Calculated properties

r2SCAN meta-GGA run on Cs3Au2Br [P4/mmm] finished: field gradient Vzz (Br) = 1.33 ×10²¹ V/m², field gradient's asymmetry (Br) = 0.00, quadrupole coupling size (Br) = 9.93 MHz, highest NQR line (Br) = 4.97 MHz